DFT results

When hexagonal AlNi2La (P6_3/mmc) is calculated with r2SCAN, the elastic constant (C11) is 163 GPa, the elastic constant (C12) is 66.0 GPa, the elastic constant (C13) is 53.8 GPa, the elastic constant (C33) is 121 GPa and the elastic constant (C44) is 22.7 GPa. We ran r2SCAN on Y3PdN (Cmcm) and found that its elastic constant (C44) is 1.7 GPa, its elastic constant (C55) is 54.7 GPa and its elastic constant (C66) is 37.9 GPa. We ran r2SCAN on triclinic Ga3Zn4Mg2 (P-1) and found that its elastic constant (C11) is 130 GPa, its elastic constant (C12) is 42.4 GPa, its elastic constant (C13) is 41.3 GPa, its elastic constant (C22) is 92.6 GPa, its elastic constant (C23) is 60.9 GPa and its elastic constant (C33) is 106 GPa. When MgAuGa (P-62m) is calculated with r2SCAN, the elastic constant (C11) is 163 GPa, the elastic constant (C12) is 67.1 GPa, the elastic constant (C13) is 73.5 GPa, the elastic constant (C33) is 81.4 GPa and the elastic constant (C44) is 37.0 GPa. When orthorhombic NbS2 (Cmcm) is calculated with r2SCAN+rVV10, the elastic constant (C11) is 196 GPa, the elastic constant (C12) is 63.0 GPa, the elastic constant (C13) is 8.6 GPa, the elastic constant (C22) is 191 GPa, the elastic constant (C23) is 9.3 GPa and the elastic constant (C33) is 45.1 GPa. When rhombohedral NiTi4P6O24 (R-3) is calculated with r2SCAN+U, the elastic constant (C15) is -3.4 GPa. We ran r2SCAN on cubic AlHfCo2 (Fm-3m) and found that its elastic constant (C11) is 287 GPa, its elastic constant (C12) is 100 GPa and its elastic constant (C44) is 119 GPa. When triclinic CrTiO8S (P1) is calculated with r2SCAN, the elastic constant (C11) is 57.6 GPa, the elastic constant (C12) is 18.2 GPa, the elastic constant (C13) is 28.3 GPa, the elastic constant (C22) is 51.6 GPa, the elastic constant (C23) is 28.0 GPa and the elastic constant (C33) is 49.5 GPa. We ran r2SCAN on orthorhombic CoPrGe2 (Cmcm) and found that its elastic constant (C44) is 63.5 GPa, its elastic constant (C55) is 49.2 GPa and its elastic constant (C66) is 59.8 GPa. When triclinic C10H7F2MnO2 (P-1) is calculated with r2SCAN+rVV10, the elastic constant (C24) is 1.1 GPa, the elastic constant (C25) is -0.6 GPa, the elastic constant (C26) is -2.6 GPa, the elastic constant (C34) is 1.7 GPa, the elastic constant (C35) is -2.2 GPa and the elastic constant (C36) is 1.3 GPa. We ran r2SCAN on EuC6 (P63/mmc) and found that its elastic constant (C11) is 718 GPa, its elastic constant (C12) is 85.9 GPa, its elastic constant (C13) is 36.8 GPa, its elastic constant (C33) is 131 GPa and its elastic constant (C44) is 24.5 GPa. When tetragonal CuPd3Mg2 (P4/mmm) is calculated with r2SCAN (remark: elastically unstable), the elastic constant (C11) is 121 GPa, the elastic constant (C12) is 141 GPa, the elastic constant (C13) is 99.8 GPa, the elastic constant (C33) is 174 GPa, the elastic constant (C44) is 72.2 GPa and the elastic constant (C66) is 77.0 GPa.